Computed values

## AuSb in Fm3̄m
DFT (LDA) results
unit cell volume (Z = 4): 177.3 Å³

## ZrHf₂GeO₈ in P4̄m2
DFT-PBE results
unit cell volume: 134.0 Å³
number of formula units Z: 1

## Al₆AgNi₂Co₆ in Fmmm
PET-OMat-S (machine-learned potential) results
unit cell volume: 740.6 Å³
number of formula units Z: 4

## PaOF₃ in Immm
r2SCAN+rVV10 results
unit cell volume: 610.8 Å³
number of formula units Z: 8

## Sr2PtNi3 in R-3m
r2SCAN+rVV10 results
unit cell volume (hexagonal axes, 18 atoms): 309.3 Å³

## AuNbTa₄ in Amm2
DFT-PBEsol results
unit cell volume: 208.4 Å³
number of formula units Z: 2

## Chevrel Mo₆LiS₈
DFT-r2SCAN results
unit cell volume (hexagonal axes): 820.4 Å³
number of formula units Z: 3

## YSrSi₄N₇ in P6₃mc
DFT-r2SCAN results
unit cell volume (26 atoms): 307.6 Å³

## NiIr₂TaSi₄ in Pm
DFT-PBE results
unit cell volume: 114.1 Å³
number of formula units Z: 1
volume per atom: 14.27 Å³

## AlPtF₆ in C2/m
rVV10 results
unit cell volume: 202.1 Å³
number of formula units Z: 2

## TaBa₃S₆ in C2/m
MACE-MPA-0 (machine-learned potential) results
unit cell volume: 609.8 Å³
number of atoms in the cell: 20

## NiCo₂Fe₂ in R3m
DFT-r2SCAN results
unit cell volume (hexagonal axes, 15 atoms): 167.7 Å³